formula & symmetry & theory & result \\
\hline
Sr3InCrO6 & R-3c & r2SCAN+U & calculated smallest direct gap 2.79 eV \\
monoclinic BaSr(CO₃)₂ & No. 15 & r2SCAN & max. phonon frequency 1548 cm-1; frequency of the highest longitudinal optical (LO) mode at the Γ point 1548 cm-1; phonon band center 512 cm-1; Debye characteristic temperature from the first moment of the phonon spectrum 982 K; largest frequency gap in the phonon band structure 391 cm-1; zero-point energy (ZPE) 95.2 meV atom⁻¹ \\